Computed values

When KP5 (Pmc21) is calculated with r²SCAN+rVV10, the mean K Bader volume is 21.9 Å^3 and the mean P Bader volume is 24.3 Å^3.